compound	space group	method	formation energy [eV per atom]
In<sub>2</sub>CuAg<sub>2</sub>Co	P3m1	GGA-PBEsol	0.13
RuIn<sub>3</sub>K<sub>4</sub>O<sub>8</sub>	R-3m	r²SCAN	-1.65
Al<sub>3</sub>Ga<sub>4</sub>P<sub>7</sub>	I-4m2	r2SCAN+D4	-0.61
AgGdGe	P-62m	r²SCAN	-0.67
MnCrW<sub>2</sub>	Fm-3m	SCAN	0.12
CuLaSrTe<sub>3</sub>	Pnma	r²SCAN	-1.48
SnNi<sub>6</sub>Se<sub>2</sub>	I4mm	r²SCAN	-0.20
Cu6IO8Br	Fm-3m	r²SCAN	-0.63